Calculations on Cu2ThSi2 in I4/mmm with PET-OMat-S (machine-learned potential) yield a volume of the conventional unit cell of 166.7 Å³, a number of formula units Z of 2 and a volume per atom of 16.67 Å³.
With MS2, we obtain for ScGeSbTe4 in F222 a volume of the conventional unit cell of 833.3 Å³ and a number of atoms in the cell of 28.
Calculations on Ge2SSe in Amm2 with LDA yield a volume of the conventional unit cell of 159.6 Å³ and a number of formula units Z of 2.
Calculations on PbAs in P63/mmc with rev-vdW-DF2 yield a volume of the conventional unit cell of 108.2 Å³ and a number of formula units Z of 2.
With PET-OMAD-S+D3(BJ) (machine-learned potential), we obtain for Mg8Se5S3 in I4/mmm a volume of the conventional unit cell of 589.1 Å³ and a number of formula units Z of 2.
Calculations on CdBaOSe in Cmcm with r²SCAN yield a volume of the conventional unit cell of 371.7 Å³ and a number of formula units Z of 4.
Calculations on Hf6TeS in I222 with HSE yield a volume of the conventional unit cell of 658.2 Å³, a number of formula units Z of 4 and a volume per atom of 20.57 Å³.
With rVV10, we obtain for V4NbZr in F-43m a volume of the conventional unit cell of 386.2 Å³ and a number of formula units Z of 4.